r²SCAN+rVV10 shifted to the HSE06 gap run on Tl3PrPm2Te6 (space group #12) finished: refractive index at 589 nm (along b) = 3.53, refractive index at 589 nm (along a) = 3.53, refractive index at 589 nm (perpendicular to the ab plane) = 3.54